First-principles data

r2SCAN + spin-orbit coupling predicts that electrons in K2Au2SnS4 in P-1 has a peak τ-scaled power factor σS²/τ at room temperature under the constraint abs(S) ≥ 100 μV K⁻¹ of 2.8 ×10¹⁰ W/(m K² s) and a peak τ-scaled power factor σS²/τ at 600 K under the constraint abs(S) ≥ 100 μV K⁻¹ of 7.3 ×10¹⁰ W/(m K² s).

r2SCAN + spin-orbit coupling gives free holes in Cu2GaAlTe4 in I-4, #82 (remark: The undoped crystal's own electrons and holes change the coefficient by 10 μV/K or more up to 10¹⁸ per cm³ at 900 K, and the second set's often at heavier doping and lower temperature too. Those values hang on the gap, and on giving electrons and holes the same relaxation time. r2SCAN usually makes a gap too narrow. HSE06 gives these bands a gap of 1.39 eV) a peak τ-scaled power factor σS²/τ at 600 K under the constraint abs(S) ≥ 100 μV K⁻¹ of 19 ×10¹⁰ W/(m K² s).

r2SCAN + spin-orbit coupling predicts that mobile electrons in defect chalcopyrite CdGa2Te4 has a (S²σ/τ)_max at room temperature of 13 ×10¹⁰ W/(m K² s), a (S²σ/τ)_max at T = 600 K of 40 ×10¹⁰ W/(m K² s) and a (S²σ/τ)_max at T = 900 K of 67 ×10¹⁰ W/(m K² s).

HSE06 + spin-orbit coupling gives free holes in MgBeSi2As4 in I-4, #82 a (S²σ/τ)_max at room temperature of 10 ×10¹⁰ W/(m K² s), a (S²σ/τ)_max at T = 600 K of 37 ×10¹⁰ W/(m K² s) and a (S²σ/τ)_max at T = 900 K of 69 ×10¹⁰ W/(m K² s).

r2SCAN + spin-orbit coupling gives electrons in BiSb3Te6 in R-3m (remark: The undoped crystal's own electrons and holes change the coefficient by 10 μV/K or more up to 10¹⁹ per cm³ at 300 K, up to 10¹⁹ at 600 K and up to 10²⁰ at 900 K, and the second set's often at heavier doping and lower temperature too. Those values, of which some even have their sign reversed, hang on the gap, and on giving electrons and holes the same relaxation time. r2SCAN usually makes a gap too narrow. HSE06 gives these bands a gap of 0.14 eV) a (S²σ/τ)_max at room temperature of 6.9 ×10¹⁰ W/(m K² s), a (S²σ/τ)_max at T = 600 K of 18 ×10¹⁰ W/(m K² s) and a (S²σ/τ)_max at T = 900 K of 29 ×10¹⁰ W/(m K² s).

r2SCAN + spin-orbit coupling predicts that free holes in Cu2CdGeSe3S in Cm, #8 (remark: The undoped crystal's own electrons and holes change the coefficient by 10 μV/K or more up to 10¹⁹ per cm³ at 600 K and up to 10²⁰ at 900 K, and the second set's often at heavier doping and lower temperature too. Those values, of which some even have their sign reversed, hang on the gap, and on giving electrons and holes the same relaxation time. r2SCAN usually makes a gap too narrow. HSE06 gives these bands a gap of 0.97 eV) has a peak τ-scaled power factor σS²/τ at room temperature under the constraint abs(S) ≥ 100 μV K⁻¹ of 15 ×10¹⁰ W/(m K² s).

r2SCAN + spin-orbit coupling gives free holes in Ga2TeSe4 in I4/m, #87 a peak τ-scaled power factor σS²/τ at room temperature under the constraint abs(S) ≥ 100 μV K⁻¹ of 9.5 ×10¹⁰ W/(m K² s).

r2SCAN + spin-orbit coupling predicts that mobile electrons in monoclinic RbH2PO4 in P21/m, #11 has a (S²σ/τ)_max at room temperature of 2.9 ×10¹⁰ W/(m K² s), a (S²σ/τ)_max at T = 600 K of 8.2 ×10¹⁰ W/(m K² s) and a (S²σ/τ)_max at T = 900 K of 15 ×10¹⁰ W/(m K² s).

r2SCAN + spin-orbit coupling gives electrons in Ba3Te2O9 in P63/mmc a (S²σ/τ)_max at T = 600 K of 7.8 ×10¹⁰ W/(m K² s) and a (S²σ/τ)_max at T = 900 K of 12 ×10¹⁰ W/(m K² s).

HSE06 + spin-orbit coupling predicts that free holes in Y2ScIn3Te6 in C2/m, #12 has a (S²σ/τ)_max at room temperature of 1.1 ×10¹⁰ W/(m K² s), a (S²σ/τ)_max at T = 600 K of 3.2 ×10¹⁰ W/(m K² s) and a (S²σ/τ)_max at T = 900 K of 5.9 ×10¹⁰ W/(m K² s).

r2SCAN + spin-orbit coupling predicts that free holes in RbCO2N5 in Cc, #9 (remark: The holes are so heavy that they may hop rather than move in bands, which the calculation assumes) has a (S²σ/τ)_max at room temperature of 3.5 ×10¹⁰ W/(m K² s), a (S²σ/τ)_max at T = 600 K of 3.3 ×10¹⁰ W/(m K² s) and a (S²σ/τ)_max at T = 900 K of 3.9 ×10¹⁰ W/(m K² s).

HSE06 + spin-orbit coupling predicts that free holes in CsLiBr2 in P4/nmm, #129 has a (S²σ/τ)_max at room temperature of 21 ×10¹⁰ W/(m K² s), a (S²σ/τ)_max at T = 600 K of 42 ×10¹⁰ W/(m K² s) and a (S²σ/τ)_max at T = 900 K of 53 ×10¹⁰ W/(m K² s).

HSE06 + spin-orbit coupling predicts that free holes in BeCdGe2As4 in I-4, #82 has a (S²σ/τ)_max at room temperature of 8.2 ×10¹⁰ W/(m K² s), a (S²σ/τ)_max at T = 600 K of 31 ×10¹⁰ W/(m K² s) and a (S²σ/τ)_max at T = 900 K of 61 ×10¹⁰ W/(m K² s).

r2SCAN + spin-orbit coupling gives mobile electrons in La3AgO6 in P2/m, #10 a (S²σ/τ)_max at room temperature of 9.1 ×10¹⁰ W/(m K² s), a (S²σ/τ)_max at T = 600 K of 17 ×10¹⁰ W/(m K² s) and a (S²σ/τ)_max at T = 900 K of 23 ×10¹⁰ W/(m K² s).

HSE06 + spin-orbit coupling predicts that free holes in CaHf(BO3)2 in R-3, #148 has a (S²σ/τ)_max at room temperature of 21 ×10¹⁰ W/(m K² s), a (S²σ/τ)_max at T = 600 K of 33 ×10¹⁰ W/(m K² s) and a (S²σ/τ)_max at T = 900 K of 35 ×10¹⁰ W/(m K² s).

r2SCAN + spin-orbit coupling gives mobile electrons in defect chalcopyrite CdGa2S4 a (S²σ/τ)_max at room temperature of 2.0 ×10¹⁰ W/(m K² s), a (S²σ/τ)_max at T = 600 K of 5.4 ×10¹⁰ W/(m K² s) and a (S²σ/τ)_max at T = 900 K of 9.7 ×10¹⁰ W/(m K² s).

HSE06 + spin-orbit coupling gives mobile electrons in Ge3F8 in P21/c, #14 a (S²σ/τ)_max at room temperature of 17 ×10¹⁰ W/(m K² s), a (S²σ/τ)_max at T = 600 K of 35 ×10¹⁰ W/(m K² s) and a (S²σ/τ)_max at T = 900 K of 44 ×10¹⁰ W/(m K² s).

HSE06 + spin-orbit coupling gives mobile electrons in Na3SbS4 in I-43m, #217 a peak τ-scaled power factor σS²/τ at room temperature under the constraint abs(S) ≥ 100 μV K⁻¹ of 5.5 ×10¹⁰ W/(m K² s).

r2SCAN + spin-orbit coupling predicts that electrons in Zn(HSO4)2 in P21/c has a (S²σ/τ)_max at room temperature of 3.1 ×10¹⁰ W/(m K² s), a (S²σ/τ)_max at T = 600 K of 8.5 ×10¹⁰ W/(m K² s) and a (S²σ/τ)_max at T = 900 K of 15 ×10¹⁰ W/(m K² s).

r2SCAN + spin-orbit coupling predicts that holes in Pb3Zr2TiO9 in Cm has a peak τ-scaled power factor σS²/τ at room temperature under the constraint abs(S) ≥ 100 μV K⁻¹ of 10 ×10¹⁰ W/(m K² s).

r2SCAN + spin-orbit coupling gives free holes in MgCdSi2P4 in I-4, #82 a (S²σ/τ)_max at room temperature of 41 ×10¹⁰ W/(m K² s), a (S²σ/τ)_max at T = 600 K of 65 ×10¹⁰ W/(m K² s) and a (S²σ/τ)_max at T = 900 K of 71 ×10¹⁰ W/(m K² s).

HSE06 + spin-orbit coupling predicts that mobile electrons in Ba2Ti6O11N2 in Cm, #8 has a (S²σ/τ)_max at room temperature of 5.9 ×10¹⁰ W/(m K² s), a (S²σ/τ)_max at T = 600 K of 12 ×10¹⁰ W/(m K² s) and a (S²σ/τ)_max at T = 900 K of 19 ×10¹⁰ W/(m K² s).

HSE06 + spin-orbit coupling gives mobile electrons in RhPO4 in Imma, #74 a (S²σ/τ)_max at room temperature of 27 ×10¹⁰ W/(m K² s), a (S²σ/τ)_max at T = 600 K of 36 ×10¹⁰ W/(m K² s) and a (S²σ/τ)_max at T = 900 K of 37 ×10¹⁰ W/(m K² s).

HSE06 + spin-orbit coupling gives free holes in CaLaCuSe2S in Cmcm, #63 a peak τ-scaled power factor σS²/τ at room temperature under the constraint abs(S) ≥ 100 μV K⁻¹ of 6.0 ×10¹⁰ W/(m K² s).